{"compound": "LaLi6As3", "space_group": "R-3m", "method": "HSE", "net moment m per formula unit [μB]": 0.00}
{"compound": "NiCuLiO2", "space_group": "Pnma", "method": "r²SCAN", "remark": "another spin order may be lower", "net moment [μB/formula unit]": 2.00}
{"compound": "Zn2Cu2Ca3P4", "space_group": "P-3m1", "method": "GGA-PBE", "total spin moment [μB per formula unit]": 0.00}
{"compound": "Bi2ScLa3Sb3", "space_group": "P63/mcm", "method": "r2SCAN+rVV10", "total magnetic moment [μB per formula unit]": 0.00}
{"compound": "Mg2GeSe4", "space_group": "I-42m", "method": "r2SCAN+rVV10", "net magnetic moment [μB/formula unit]": 0.00}
{"compound": "Nb7Ta6Te26", "space_group": "R-3c", "method": "r2SCAN+D4", "magnetic moment [μB/formula unit]": 0.00}
{"compound": "Ni3Na2RbF9", "space_group": "P63/mmc", "method": "PBE+U", "total moment μ_tot [μB per formula unit]": 0.00}
{"compound": "orthorhombic TaNaO3", "space_group": "Pnma", "method": "HSE", "total spin moment per formula unit [μB]": 0.00}
{"compound": "InNb6Zr2", "space_group": "I4/mmm", "method": "r²SCAN", "total magnetic moment [μB per formula unit]": 0.00}
{"compound": "Mn2GeSiAs4", "space_group": "I-4", "method": "BEEF-vdW", "remark": "not the ground state", "magnetic moment [μB per formula unit]": 9.67}
{"compound": "PtMn2Ge", "space_group": "P4/mmm", "method": "HSE", "remark": "other calculations of this phase find no net moment", "total spin moment per formula unit [μB]": 8.55}
{"compound": "Bi16TiSn15O56", "space_group": "P-1", "method": "r²SCAN", "magnetic moment per formula unit [μB]": 0.00}